DFT results

compound & symmetry & case & method & Seebeck coefficient at 300 K and an electron concentration of 10²⁰ cm⁻³ with a scattering rate proportional to the density of states [μV K⁻¹] & Seebeck coefficient α at 300 K for 10²⁰ cm⁻³ hole doping with relaxation time τ ∝ 1/DOS [μV K⁻¹] \\
\hline
tetragonal CdAs$_{2}$ & P4$_{1}$2$_{1}$2 & temperature: 300, bands: hse06, doping: 20 & Boltzmann transport with scattering in proportion to the density of states (r²SCAN's bands fitted to HSE06's, with spin-orbit coupling) & 53 & 129 \\